Simulation summary

## BY in R-3m, neutral yttrium vacancy (V_Y), supercell of 28 atoms, under boron-rich conditions
SG4 results
remark: doubtful: it includes the strain energy of another functional's geometry
defect formation energy: 2.18 eV

## As₂KRhRu in I-4m2
r2SCAN results
energy of formation: -0.65 eV per atom

## HfS₆Sn₃ in R3m
r2SCAN+rVV10 results
density: 5.11 g/cm³
energy above competing phases: 107 meV/atom
cohesive energy: 4.36 eV/atom
states at Fermi level: 0.25 per eV per atom

## O₈P₂ScSr in C2/m
HSE06 results
calculated band gap: 0.00 eV

## BaCa₂Zn₂ in P2₁/m
r2SCAN results
mean Bader charge (Ba): 1.07 e
mean Bader charge (Ca): 1.17 e
mean Bader charge (Zn): -1.71 e

## BiEuO₉W₂ in Pnma
r2SCAN results
electron mass (along c): 20 m_e

## AgCd₂Cl₆Na in C2/c
r2SCAN+rVV10 results
field gradient Vzz (Cd): -8.31 ×10²¹ V/m²
field gradient's asymmetry (Cd): 0.82

## AgAlHg₂Te₄ in I-42m, aluminum vacancy (V_Al)
r2SCAN+rVV10 with HSE06 band edges results
transition level above valence band (-2/-3): 0.81 eV
transition level below conduction band (-2/-3): 0.16 eV

## CaPtAgGe2 in F222, on the lattice of SrPtAgGe2
PBEsol results
density of states within about 0.2 eV of the Fermi level: 0.469 states/eV per atom

## monoclinic K2TeBr6 in P21/c
r2SCAN+rVV10 and r2SCAN results
electron Frohlich coupling: 2.67
electron polaron binding: 58 meV
electron polaron mass: 1.2 m_e
hole Frohlich coupling: 4.59
hole polaron binding: 102 meV
mean longitudinal polar phonon: 21 meV

## Cs₂HfTe₆Tm₂ in C2/m
r2SCAN+rVV10 results
electron mass (along b): 0.32 m_e
electron mass (at 4° from the normal to the bc plane): 0.65 m_e
electron mass (at 4° from c): 1.6 m_e

## 2H-NbS₂ in P6₃/mmc
revTPSS results
density of states within about 0.2 eV of the Fermi level: 0.899 states/eV per atom

## Ba₂F₆Zn in Cmce
r2SCAN shifted to the HSE06 gap results
refractive index at 589 nm (along a): 1.57
refractive index at 589 nm (along b): 1.56
refractive index at 589 nm (along c): 1.56

## CdKN₃O₆ in R3, hole-type charge carriers
HSE06 + SOC results
highest power factor over relaxation time (300 K): 27 ×10¹⁰ W/(m K² s)
highest power factor over relaxation time (600 K): 46 ×10¹⁰ W/(m K² s)
highest power factor over relaxation time (900 K): 60 ×10¹⁰ W/(m K² s)

## brannerite-type MgO₆V₂, (001) surface plane
r2SCAN results
surface energy: 0.52 J/m²

## AuLa₄Pt₃ in Pmm2, neutral platinum on the lanthanum site (Pt_La) (next to 7 Pt), 32-atom cell, μ_i = μ_i(pure element)
PBEsol results
remark: doubtful
defect formation energy: 2.10 eV

## Cs4In4PoTe3 in I4mm
r2SCAN results
energy of formation: -0.68 eV per atom

## Fe₃Ga₂Si₃ in P-1
r2SCAN results
elastic constant (C11): 317 GPa
elastic constant (C12): 85.4 GPa
elastic constant (C13): 62.9 GPa
elastic constant (C22): 281 GPa
elastic constant (C23): 94.1 GPa
elastic constant (C33): 319 GPa

## Ga₃SiSr₂ in Fmmm
r2SCAN results
unscreened plasma energy of free electrons: 2.50 eV
least unscreened plasma energy over polarisations: 2.18 eV
lowest plasmon: 12.33 eV
sunlight absorbed by an opaque piece: 57 %
daylight through a 10 nm film: 22 %
width of hyperbolic range: 0.00 eV

## H₂S₃ in Fdd2
r2SCAN+D4 results
energy of formation: -0.05 eV per atom

## Al₂GaInP₄ in Amm2
r2SCAN results
energy of formation: -0.57 eV per atom

## C₁₆H₂₄MgN₂O₈ in P-1
r2SCAN+rVV10 results
distance to the next valence band: 0.00 eV

## F₂₀Pb₇Sb₂ in C2/m
r2SCAN+rVV10 results
volume: 16.1 Å³ per atom

## BaGa₄O₈Pb in Imm2
r2SCAN results
electrons per atom (filled shells, Ba 5p): 5.9
band centre from the valence band top (filled shells, Ba 5p): -11.17 eV
electrons per atom (filled shells, Pb 6s): 1.8
band centre from the valence band top (filled shells, Pb 6s): -5.12 eV
electrons per atom (filled shells, Pb 6p): 0.9
band centre from the valence band top (filled shells, Pb 6p): -2.82 eV

## AgBrCl₃Fe in P1
r2SCAN+U+rVV10 results
largest spin moment within a sphere: 3.86 μB

## CoMg₁₄O₁₆V in P4/mmm, 600 K
r2SCAN+U results
lattice thermal conductivity within one 100 nm grain (a): 8.3 W/(m K)
lattice thermal conductivity within one 100 nm grain (b): 8.3 W/(m K)
lattice thermal conductivity within one 100 nm grain (c): 9.3 W/(m K)

## Pb₄SeTe₃ in P4/mmm
LDA results
lowest optical phonon at the zone centre (negative if imaginary): -43.27 cm⁻¹

## Ga₄HgSb₄Te in R3m, tellurium-site nitrogen (N_Te)
HSE06 results
transition level above valence band (0/-1): 0.02 eV
transition level below conduction band (0/-1): 0.55 eV

## Fe₂O₉RuSr₃ in P-3m1
HSE06 results
net moment: 0.80 μB per atom

## C₁₃H₁₃N₃OS in P2₁
r2SCAN+rVV10 results
mean Bader basin volume (C): 9.8 Å³
mean Bader basin volume (H): 5.4 Å³
mean Bader basin volume (O): 17.9 Å³
mean Bader basin volume (N): 12.7 Å³
mean Bader basin volume (S): 31.7 Å³

## AuGa₃Hf₂ in Cm
r2SCAN results
volume: 17.5 Å³ per atom

## K4GeSe4 in P-43n, Sb on Ge's site, site 6c at 0.25 0.5 0
r2SCAN+rVV10 with HSE06 band edges results
zero phonon line (electron capture at charge +1): 1.65 eV
relaxation energy (electron capture at charge +1): 0.69 eV
mean phonon energy (electron capture at charge +1): 27 meV
lower bound on the Huang Rhys factor (electron capture at charge +1): 26.1
classical barrier to nonradiative capture (electron capture at charge +1): 0.33 eV
emission peak if radiative (electron capture at charge +1): 0.96 eV